Computed values

Calculations on Rb2KTmF6 (space group C2/m, monoclinic) with r2SCAN (remark: 4f levels left out) yield an energy above the convex hull of 0.0 meV atom⁻¹ and a volumetric mass density of 4.23 g/cm^3.